{"formula": "Li6ZnO4", "sg": "#137", "xc": "r2SCAN meta-GGA", "isochoric heat capacity (50 K) [J/(mol K)]": 11, "isochoric heat capacity (100 K) [J/(mol K)]": 52, "isochoric heat capacity (200 K) [J/(mol K)]": 144, "isochoric heat capacity (298 K) [J/(mol K)]": 197, "isochoric heat capacity (600 K) [J/(mol K)]": 251, "isochoric heat capacity (1000 K) [J/(mol K)]": 265}
{"formula": "Nb2Pd9In", "sg": "P4/mmm", "xc": "r2SCAN meta-GGA", "energy above hull [meV/atom]": 44, "cohesive energy [eV/atom]": 4.79, "states at Fermi level [per eV per atom]": 0.76, "unenhanced Sommerfeld coefficient [mJ/(mol K²)]": 21.6, "density [g/cm³]": 11.22}
{"formula": "MgTi4S8", "sg": "#166", "xc": "r2SCAN meta-GGA", "energy above hull [meV/atom]": 28, "cohesive energy [eV/atom]": 4.95, "states at Fermi level [per eV per atom]": 0.40, "unenhanced Sommerfeld coefficient [mJ/(mol K²)]": 12.2, "density [g/cm³]": 3.19}
{"formula": "Ca3Al", "sg": "#63", "xc": "r2SCAN meta-GGA", "energy above hull [meV/atom]": 45, "cohesive energy [eV/atom]": 2.58, "states at Fermi level [per eV per atom]": 0.52, "unenhanced Sommerfeld coefficient [mJ/(mol K²)]": 4.88, "density [g/cm³]": 1.75, "experiment": "Ca3Al (amorphous): Sommerfeld coefficient 2.54 ×10⁻⁴ k_B/K per atom (low-temperature specific heat), density 1.8 g/cm³"}
{"formula": "TiPt3S3Te4Se", "sg": "#8", "case": "+0.8% equibiaxial strain in (100)", "xc": "PBEsol+DMFT", "electronic heat capacity coefficient γ [mJ/(mol K²)]": 6.24}
{"formula": "Tc3Ru", "sg": "#194", "xc": "r2SCAN meta-GGA", "energy above hull [meV/atom]": 0.0, "cohesive energy [eV/atom]": 6.32, "states at Fermi level [per eV per atom]": 0.89, "unenhanced Sommerfeld coefficient [mJ/(mol K²)]": 8.44, "density [g/cm³]": 11.7}
{"formula": "Hf4TiN5", "sg": "I4/m", "case": "(110) surface, 19.9 Å film", "xc": "PBEsol+DMFT", "electronic heat capacity coefficient γ [mJ/(mol K²)]": 12.05}
{"formula": "BaTeSe", "sg": "#38", "xc": "r²SCAN+rVV10", "energy above hull [meV/atom]": 103, "cohesive energy [eV/atom]": 3.97, "states at Fermi level [per eV per atom]": 0.21, "unenhanced Sommerfeld coefficient [mJ/(mol K²)]": 1.47, "density [g/cm³]": 5.64, "formation energy with spin-orbit coupling [eV/atom]": -1.490}
{"formula": "TiCo6Al6", "sg": "#71", "case": "+1% equibiaxial strain in (001)", "xc": "PBEsol+DMFT", "electronic heat capacity coefficient γ [mJ/(mol K²)]": 62.54}
{"formula": "MgRh2P", "sg": "#63", "xc": "r2SCAN meta-GGA", "energy above hull [meV/atom]": 43, "cohesive energy [eV/atom]": 4.74, "states at Fermi level [per eV per atom]": 0.38, "unenhanced Sommerfeld coefficient [mJ/(mol K²)]": 3.56, "density [g/cm³]": 7.62}
{"formula": "β-HfNBr", "xc": "r²SCAN+rVV10", "vibrational entropy (50 K) [J/(mol K)]": 7.2, "vibrational entropy (100 K) [J/(mol K)]": 26.1, "vibrational entropy (200 K) [J/(mol K)]": 57.3, "vibrational entropy (298 K) [J/(mol K)]": 80.1, "vibrational entropy (600 K) [J/(mol K)]": 126.9, "vibrational entropy (1000 K) [J/(mol K)]": 163.5}
{"formula": "Sc2NiRhIn4", "sg": "#38", "xc": "r2SCAN meta-GGA", "energy above hull [meV/atom]": 39, "cohesive energy [eV/atom]": 4.00, "states at Fermi level [per eV per atom]": 0.54, "unenhanced Sommerfeld coefficient [mJ/(mol K²)]": 10.24, "density [g/cm³]": 7.53}
{"formula": "URhGeO", "sg": "#129", "xc": "r2SCAN meta-GGA", "energy above hull [meV/atom]": 22, "cohesive energy [eV/atom]": 6.22, "states at Fermi level [per eV per atom]": 0.59, "unenhanced Sommerfeld coefficient [mJ/(mol K²)]": 5.56, "density [g/cm³]": 10.69, "formation energy with spin-orbit coupling [eV/atom]": -1.807}
{"formula": "ordered CrAs0.5P0.5", "sg": "#59", "xc": "r2SCAN meta-GGA", "energy above hull [meV/atom]": 0.0, "cohesive energy [eV/atom]": 3.80, "states at Fermi level [per eV per atom]": 0.37, "unenhanced Sommerfeld coefficient [mJ/(mol K²)]": 1.76, "density [g/cm³]": 5.59}
{"formula": "C15 TaCo2", "sg": "#227", "xc": "PBEsol+DMFT", "electronic heat capacity coefficient γ [mJ/(mol K²)]": 19.548}
{"formula": "LaY2TiO", "sg": "#123", "xc": "PBEsol+DMFT", "electronic heat capacity coefficient γ [mJ/(mol K²)]": 17.890}
{"formula": "CoTi6N4", "sg": "Cmcm", "xc": "r2SCAN meta-GGA", "energy above hull [meV/atom]": 19, "cohesive energy [eV/atom]": 6.27, "states at Fermi level [per eV per atom]": 0.48, "unenhanced Sommerfeld coefficient [mJ/(mol K²)]": 12.3, "density [g/cm³]": 5.58}
{"formula": "rock-salt HgTe", "sg": "Fm-3m", "xc": "r²SCAN+rVV10", "energy above hull [meV/atom]": 94, "cohesive energy [eV/atom]": 1.69, "states at Fermi level [per eV per atom]": 0.60, "unenhanced Sommerfeld coefficient [mJ/(mol K²)]": 2.82, "density [g/cm³]": 9.87, "formation energy with spin-orbit coupling [eV/atom]": -0.080, "experiment": "HgTe (F-43m): cohesive energy 1.65 eV per atom, formation enthalpy -7.6 kcal/mol (298 K); HgTe (zincblende, F-43m): density 8.07 g/cm³"}
{"formula": "Sr2Mn3Bi2O2", "sg": "#139", "xc": "r2SCAN meta-GGA", "energy above hull [meV/atom]": 4, "cohesive energy [eV/atom]": 3.98, "states at Fermi level [per eV per atom]": 0.18, "unenhanced Sommerfeld coefficient [mJ/(mol K²)]": 3.87, "density [g/cm³]": 7.00, "formation energy with spin-orbit coupling [eV/atom]": -1.351}
{"formula": "Ti2RuOs", "sg": "#225", "case": "double counting: fixed, bands: r2scan, kelvin: 600", "xc": "r²SCAN+DMFT at 600 K with a fixed double counting", "magnetic ions' share of the states at the poorer edge of the gap by DMFT, taken as 0 if there is no gap or a wide band sets it [%]": 0.00, "electronic heat capacity coefficient by DMFT [mJ/(mol K²)]": 1.6}
{"formula": "YNi4Sn6", "sg": "I-42m", "xc": "PBEsol+DMFT", "electronic heat capacity coefficient γ [mJ/(mol K²)]": 15.60}
{"formula": "Ni2Al3", "sg": "#139", "case": "-1.2% uniaxial deformation along [100]", "xc": "PBEsol+DMFT", "electronic heat capacity coefficient γ [mJ/(mol K²)]": 3.110}
{"formula": "Ni5IrPt6", "sg": "#71", "xc": "r2SCAN meta-GGA", "energy above hull [meV/atom]": 35, "cohesive energy [eV/atom]": 5.46, "states at Fermi level [per eV per atom]": 0.94, "unenhanced Sommerfeld coefficient [mJ/(mol K²)]": 26.5, "density [g/cm³]": 17.08, "formation energy with spin-orbit coupling [eV/atom]": -0.079}
{"formula": "Ni8Ge2B3", "sg": "#59", "xc": "r2SCAN meta-GGA", "energy above hull [meV/atom]": 0.0, "cohesive energy [eV/atom]": 5.19, "states at Fermi level [per eV per atom]": 0.24, "unenhanced Sommerfeld coefficient [mJ/(mol K²)]": 7.3, "density [g/cm³]": 8.40}